Computed values

Compound	Theory	Remark	Result
cubic BaMoO<sub>3</sub>(111)/rhombohedral TeO<sub>3</sub>(0001) junction	r²SCAN+rVV10	this method failed a lab check: work of separation	W<sub>sep</sub> 5.55 J/m²
Sr(111) on HfO2(111) (baddeleyite structure)	r²SCAN+rVV10	this method failed its lab check	W<sub>sep</sub> 1.02 J/m²; Young's contact angle 0 degrees
R-3m Bi2GeTe4(0001) on R-3m YOF(0001)	r²SCAN+rVV10	-	W<sub>sep</sub> 0.232 J/m²; closest atomic contact across the interface 3.19 Å; interface dipole -0.0553 eV
cubic AlSb(110)/monoclinic As<sub>2</sub>Se<sub>3</sub>(010) junction	r²SCAN+rVV10	-	W<sub>sep</sub> 0.441 J/m²; closest atomic contact across the interface 2.52 Å; interface dipole 0.0905 eV